compound  space group  system  theory  remark  result  observed
TlVW2O8  P-3m1  -  r2SCAN+U  -  hole effective mass mh* in the (001) plane 4.1 m0  -
BiMnRuO6  No. 102  -  r2SCAN+U  -  volume dependence of the magnetic moment, ∂ln m/∂ln V 0.62; bulk modulus −V(∂P/∂V) 144 GPa  -
BaSm2O4  No. 62  -  DFT (r2SCAN)  -  splitting of the top two valence bands 0.00 eV  -
AgNCO  No. 8  -  rVV10  -  theoretical Eg^dir 2.124 eV  -
Ta2MoGa  No. 123  -  DFT (r2SCAN)  -  11 component of the elastic stiffness tensor in Voigt notation 292 GPa; 12 component of the elastic stiffness tensor in Voigt notation 176 GPa; 13 component of the elastic stiffness tensor in Voigt notation 148 GPa; 33 component of the elastic stiffness tensor in Voigt notation 342 GPa; 44 component of the elastic stiffness tensor in Voigt notation 110 GPa; 66 component of the elastic stiffness tensor in Voigt notation 106 GPa  -
Al2TeS2  I41md  at 600 K  r2SCAN+rVV10  -  κL,a 2.5 W/m-K; lattice thermal conductivity along [010] 2.5 W/m-K; κph ∥ c 2.6 W/m-K  -
warwickite-type MgGaO(BO3)  -  -  GW (G₀W₀@r2SCAN)  -  theoretical band gap 6.54 eV  -
HfTiCu4  No. 65  -  DFT (r2SCAN)  -  Néel temperature TN 128 K; T_ord (mean field) 146 K; bandwidth of spin-wave excitations 99 meV  -
Bi  Pmmn  -  r2SCAN+rVV10  -  volumetric mass density 9.99 g/cc  Bi (R-3m): density 9747 kg/m³
AgCuOsCl6  P-31c  -  DFT (r2SCAN)  -  enthalpy of formation -0.63 eV per atom  -
BaCa3S4  No. 65  -  DSH  -  theoretical Eg^dir 4.022 eV  -
LaOCl(001) on an Au(100) substrate  -  -  r2SCAN+rVV10  this method missed its lab check  film's through-thickness static dielectric constant κ 10.5  -